DFT results

## W2GeSi3 [Amm2]
PBE results
unit cell volume: 169.2 Å³
number of atoms in the cell: 12
volume per atom: 14.10 Å³

## Na2TiNi2S4 [C2/m]
PBEsol results
cell volume V (Z = 2): 293.7 Å³

## HgAl4O7 [No. 15]
r2SCAN results
cell volume V: 597.1 Å³
number of atoms in the cell: 48

## NiPt [No. 6]
r2SCAN results
unit cell volume: 585.2 Å³
number of formula units Z: 22
volume per atom: 13.30 Å³

## LaNi2Ge2 [No. 69]
PBE results
unit cell volume: 358.0 Å³
number of atoms in the cell: 20
volume per atom: 17.90 Å³

## Cs3K2RbS6 [Imm2]
MACE-MPA-0 (machine-learned potential) results
remark: doubtful: it relaxed to a cell whose proportions differ from the given one's by over 8%
cell volume V: 958.9 Å³
number of formula units Z: 2

## NbW4Ge2Si8 [I4/mmm]
PBEsol results
unit-cell volume: 415.2 Å³
number of formula units Z: 2

## TiMoSi4C6 [No. 25]
LDA results
cell volume V (12 atoms): 131.8 Å³
volume per atom: 10.99 Å³

## hP12-WB2
MS-PBEl results
conventional cell volume (12 atoms): 109.7 Å³

## BNH5Cl [No. 36]
HSE06+D3 results
volume of the conventional unit cell (Z = 4): 320.6 Å³

## C12H24MnN10O8 [P-1]
r²SCAN+rVV10 results
volume of the unit cell: 502.2 Å³
number of atoms in the cell: 55

## Pa4Al3 [P6/mmm]
r2SCAN results
unit cell volume (7 atoms): 153.4 Å³

## ordered InAs0.375Sb0.625 [No. 21]
r2SCAN results
cell volume (32 atoms): 826.0 Å³

## AuAg [No. 221]
LDA results
volume of the conventional unit cell: 32.93 Å³
number of formula units Z: 1

## LuNbS4 [P2/c]
HSE06 results
unit cell volume: 253.3 Å³
number of atoms in the cell: 12
volume per atom: 21.11 Å³

## CsK2TlCl4 [No. 10]
PBEsol results
conventional cell volume (Z = 1): 266.0 Å³

## Ag3TcBr7 [No. 8]
r²SCAN+rVV10 results
cell volume (22 atoms): 621.3 Å³

## Mo3CuAl2 [No. 10]
r2SCAN results
volume of the unit cell (Z = 1): 87.88 Å³
volume per atom: 14.65 Å³

## Sr2HgO2Br2 [No. 12]
MACE-MPA-0 (machine-learned potential) results
unit cell volume: 342.4 Å³
number of formula units Z: 2

## C11H12FIN4O3 [No. 1]
rVV10 results
unit-cell volume (32 atoms): 315.3 Å³

## Ag [Fm-3m]
HSE06 results
volume of the conventional unit cell: 70.91 Å³
number of atoms in the cell: 4

## LiSrMgGaSe4 [No. 82]
r2SCAN results
unit cell volume: 397.4 Å³
number of atoms in the cell: 16

## InGa4N4Sb [No. 8]
PBEsol results
conventional cell volume: 292.4 Å³
number of atoms in the cell: 20

## Cs2Cu3O4 [No. 166]
r2SCAN results
volume of the conventional unit cell (hexagonal axes): 493.8 Å³
number of formula units Z: 3